DFT results

crystal, symmetry, functional, remark, result
HgZn3STe3, P3m1, Stillinger-Weber (force field), -, conventional cell volume (8 atoms) 216.8 Å³
Mg2NbN3, "P-3m1, No. 164", r2SCAN, -, cell volume V (6 atoms) 64.98 Å³
ordered Sn0.25Si0.25Ge0.5, "R3m, No. 160", r2SCAN, -, unit-cell volume (hexagonal axes) 298.6 Å³; number of atoms in the cell 12; volume per atom 24.88 Å³
Ca2PtAu, "Amm2, No. 38", optB88-vdW, -, unit cell volume (Z = 2) 190.3 Å³
Na2SnPbI6, P4/mmm, PET-MAD-S 1.6 (machine-learned potential), -, conventional cell volume 487.2 Å³; number of atoms in the cell 10
Ba2CeRuO6, "Fm-3m, No. 225", SevenNet-0 (machine-learned potential), -, volume of the unit cell (Z = 4) 617.1 Å³; volume per atom 15.43 Å³
GaAlP2, "P3m1, No. 156", RPBE, -, unit cell volume 85.30 Å³; number of formula units Z 1; volume per atom 21.33 Å³
In4TeSe2S, "P3m1, No. 156", PBEsol+D3(BJ), -, cell volume V 223.4 Å³; number of formula units Z 1; volume per atom 27.93 Å³
cupric chloride, "P4/mmm, No. 123", GFN1-xTB (tight binding), -, unit-cell volume 70.46 Å³; number of atoms in the cell 3
Ti4NbWAl6, C2/m, HSE06, -, unit cell volume (24 atoms) 380.2 Å³
Cs3BAs2, "C2/c, No. 15", PET-OMat-S (machine-learned potential), -, unit cell volume (Z = 4) 987.6 Å³
SrLi2Al3, "P6/mmm, No. 191", SG4, -, unit cell volume 120.3 Å³; number of atoms in the cell 6
SrPd2SnP, "P4/nmm, No. 129", r2SCAN, -, conventional cell volume 202.3 Å³; number of formula units Z 2
GaAlAs2, P3m1, PBE, -, unit cell volume 94.63 Å³; number of formula units Z 1
Cu2Zn3O5, "R3m, No. 160", SevenNet-0 (machine-learned potential), -, conventional cell volume (hexagonal axes) 363.7 Å³; number of formula units Z 3
In2GaAlS6, R3, PBE, -, "unit cell volume (hexagonal axes, 30 atoms) 610.6 Å³"
BiMg2Se3F, "P-6m2, No. 187", r²SCAN+rVV10, -, unit cell volume (Z = 1) 143.0 Å³
Te16SeO47, "C2, No. 5", r²SCANh, -, volume of the unit cell (Z = 2) 1498 Å³; volume per atom 11.70 Å³
scandium dioxide, "C2/m, No. 12", optB88-vdW, -, volume of the conventional unit cell 128.7 Å³; number of atoms in the cell 12; volume per atom 10.72 Å³
Ta4TiV3Fe4, "P2/m, No. 10", PET-OMat-S (machine-learned potential), -, unit cell volume (Z = 1) 170.1 Å³
Ag2TeI4, "I4/m, No. 87", HSE06, -, cell volume (14 atoms) 555.8 Å³
Bi2MnPtO8, "Cmmm, No. 65", r2SCAN, -, conventional cell volume (Z = 2) 299.0 Å³
BaTl2Te4, "P4/nbm, No. 125", PBEsol, -, volume of the conventional unit cell 511.6 Å³; number of formula units Z 2
SrCu2SiSSe3, "P1, No. 1", HSE06, -, conventional cell volume 185.3 Å³; number of formula units Z 1; volume per atom 23.16 Å³
Y2CuS4, "I4/mmm, No. 139", SevenNet-0 (machine-learned potential), -, unit cell volume (Z = 2) 285.3 Å³
NaTaAs2, "I-42d, No. 122", HSE06, -, unit cell volume (16 atoms) 472.0 Å³
SrMg4Ag, "Pmma, No. 51", r2SCAN, -, conventional cell volume (Z = 2) 312.5 Å³
HgMnTe2, "P-4m2, No. 115", PET-OMat-S (machine-learned potential), not the ground state, unit-cell volume 136.2 Å³; number of formula units Z 1
AlScO3, "Pm-3m, No. 221", revPBE, -, volume of the conventional unit cell 49.31 Å³; number of atoms in the cell 5
Li2ZnSi, "F-43m, No. 216", r2SCAN, -, unit cell volume 216.1 Å³; number of formula units Z 4
IrO2, P42/mnm, PBEsol, -, conventional cell volume 63.05 Å³; number of atoms in the cell 6
NaRhSSe, "R3m, No. 160", LDA, -, volume of the conventional unit cell (hexagonal axes) 220.5 Å³; number of formula units Z 3; volume per atom 18.38 Å³